{"formula": "hexagonal B₂Nb", "case": "at 8 GPa", "xc": "PET-OMAD-S (machine-learned potential)", "volume [A^3/atom]": 8.8}
{"formula": "AgRhSe₂", "sg": "R3m", "xc": "r2SCAN+rVV10", "formation energy [eV atom⁻¹]": -0.33}